[GGA-PBEsol] Au2 Co1 In1 (P3m1): unit cell volume = 66.04 Å³, number of atoms in the cell = 4
[PET-OMat-S (machine-learned potential)] Hg4 Mg1 Se4 Te1 (Imm2): volume of the unit cell = 626.8 Å³, number of formula units Z = 2